Calculated properties

At the MS2 level, AgAlSeS in No. 24 shows a unit cell volume of 361.3 Å³ and a number of atoms in the cell of 16.
At the PET-OMAD-S (machine-learned potential) level, Pb5SSe2Te2 in No. 107 shows a unit cell volume of 602.5 Å³ and a number of atoms in the cell of 20.
At the SOGGA level, RbHg4P2Bi in No. 166 shows a unit cell volume (hexagonal axes, 24 atoms) of 660.9 Å³ and a volume per atom of 27.54 Å³.
According to GGA-PBE, Zr3GeSi2N8 in Pm has a unit cell volume (14 atoms) of 196.5 Å³.
At the r²SCAN level, Sc2NiCu2 in No. 139 shows a unit cell volume of 151.5 Å³ and a number of formula units Z of 2.
At the LDA level, HfZrN2O in I4mm shows a unit cell volume of 169.7 Å³, a number of atoms in the cell of 10 and a volume per atom of 16.97 Å³.
According to GGA-PBEsol, Na2CdZn3AlGaTe8 in No. 1 has a unit cell volume (16 atoms) of 505.7 Å³.
According to MS1, Hf2ZrTi3N6 in No. 12 has a unit cell volume (Z = 2) of 255.8 Å³.